We ran r2SCAN+U on AlVO3 [P2_1/m] and found that its electron density of states mass is 10 m_e, its effective density of conduction states at 300 K is 7.9e+20 per cm³, its distance to the next conduction band of its spin is 0.16 eV, its hole mass is 7.2 m_e, its hole density of states mass is 12 m_e and its effective density of valence states at 300 K is 9.9e+20 per cm³.
When the (10-10) surface of Zr2TlC [P63/mmc] (ending in Tl (out of Zr2Tl) over 2 Zr (out of Zr2Tl) and 2 C) is calculated with r2SCAN, the tensile surface stress averaged over directions is 1.7 N/m.
We ran r2SCAN+rVV10 on BaIn2Te4 [P4/nbm] and found that its gap slope with pressure is -62.1 meV/GPa, its computed gap slope with log volume is 1.48 eV, its computed least direct gap slope with log volume is 1.59 eV and its hydrostatic bulk modulus is 23.8 GPa.
When the (11-20) surface of Ga4NP2Sb [P3m1] (7.6 Å film) is calculated with r2SCAN, the computed smallest direct gap is 1.057 eV.
We ran r2SCAN+rVV10 on Cs2Ti2S9 [R3] and found that its energy above hull is 4 meV/atom, its cohesive energy is 4.16 eV/atom and its density is 3.09 g/cm³.
We ran LAK on TaRuSi [Pnma] and found that its density of states within about 0.4 eV of the Fermi level is 0.540 states/eV per atom.
When NbPd6Au (101) [P4/mmm] (terminated by PdAu over 2 Pd) is calculated with r2SCAN, the work function is 4.87 eV.
We ran HSE06 on K3AgCu2F9 [P-3m1] and found that its computed least direct gap is 0.69 eV.
We ran r2SCAN with the coupling to phonons on In4As3S [I-42m] and found that its Sommerfeld coefficient γ in r2SCAN, with any correction for spin-orbit coupling is 7.01 mJ/(mol K²).
We ran r2SCAN on Ho2Te4O11 [C2/c] (300 K) and found that its lattice thermal conductivity (a) is 3.2 W/(m K), its lattice thermal conductivity (b) is 2.6 W/(m K) and its lattice thermal conductivity (c) is 2.3 W/(m K).
When YScTe3 [R-3] is calculated with r2SCAN+rVV10, the energy of formation is -1.51 eV/atom.
We ran r2SCAN+rVV10 with HSE06 band edges on V_{Te} in Ag2HgGeTe2Se2 [C2] (at the chemical potential limit most favorable to the defect) (remark: further charges may be stable) and found that its formation energy with Fermi level in mid gap is 1.39 eV.
We ran r2SCAN on NaAg5Cl6 [C2/m] and found that its energy above hull is 2 meV/atom, its cohesive energy is 2.82 eV/atom and its density is 5.00 g/cm³.
We ran r2SCAN on SmMg2H7 (101) [P4_12_12] (terminated by 3 H over H and, on the other side, terminated by H over 2 H) and found that its mean surface energy is 0.66 J/m², its filled surface states above valence top is 0.10 eV and its mean tensile surface stress averaged over directions is 0.9 N/m.
We ran r2SCAN on cesium cadmium orthophosphate [P2_1] and found that its energy above hull is 0.0 meV/atom, its cohesive energy is 4.56 eV/atom and its density is 4.57 g/cm³.
We ran r2SCAN+rVV10 on strontium thioindate [Cccm] and found that its bulk over shear modulus is 1.78, its longitudinal sound speed is 4.08 km/s, its transverse sound speed is 2.31 km/s, its mean sound speed is 2.57 km/s, its Debye temperature is 259 K and its minimum lattice thermal conductivity is 0.56 W/(m K).